Calculated properties

[r2SCAN meta-GGA] TiBaSi3O9 (P-6c2, no. 188), at T = 300 K: third-order force as a percentage of the second-order force for classical thermal displacements = 14, percentage contribution of four-phonon processes to the scattering of heat-carrying phonons = 8, percentage contribution of tunneling to thermal conductivity = 17
[r2SCAN meta-GGA] Mo2PrTlO8 (P4/nnc, no. 126), at T = 300 K: third-order force as a percentage of the second-order force for classical thermal displacements = 14, percentage contribution of four-phonon processes to the scattering of heat-carrying phonons = 17, percentage contribution of tunneling to thermal conductivity = 31
[r2SCAN+U+rVV10] cesium vanadium trichloride (P63/mmc, no. 194), at T = 300 K: third-order force as a percentage of the second-order force for classical thermal displacements = 24, percentage contribution of four-phonon processes to the scattering of heat-carrying phonons = 21, percentage contribution of tunneling to thermal conductivity = 6
[r2SCAN meta-GGA] orthorhombic barium hydride, at T = 300 K: third-order force as a percentage of the second-order force for classical thermal displacements = 22, percentage contribution of four-phonon processes to the scattering of heat-carrying phonons = 7, percentage contribution of tunneling to thermal conductivity = 4